Task: estimate the GGA-PBE result for beta-Ti (remark: doubtful).
Answer: volume of the conventional unit cell 34.55 Å³ and number of atoms in the cell 2

Q: What does r2SCAN+rVV10 give for PtKRbS2 [Imm2]?
A: The unit cell volume (10 atoms) is 247.9 Å³.

Q: What does HSE06 give for Ti3Zn6Si2Ge [C2/m]?
A: The volume of the unit cell (24 atoms) is 346.2 Å³.

Task: estimate the r²SCAN result for Tl2AuDy [I4/mmm].
Answer: cell volume V 385.1 Å³ and number of formula units Z 4

Task: estimate the r2SCAN+rVV10 result for PdSrTeO6 [P-31c].
Answer: conventional cell volume 250.2 Å³ and number of formula units Z 2

Q: What does MACE-MPA-0 (machine-learned potential) give for TaRuBa2O6 [Fm-3m]?
A: The unit-cell volume (40 atoms) is 553.2 Å³ and the volume per atom is 13.83 Å³.

Q: What does r²SCAN give for AlGaInAs3 [Imm2]?
A: The cell volume V (Z = 2) is 295.1 Å³ and the volume per atom is 24.60 Å³.

Q: What does r²SCAN give for TmCoC2 [Amm2]?
A: The unit cell volume is 91.28 Å³, the number of atoms in the cell is 8 and the volume per atom is 11.41 Å³.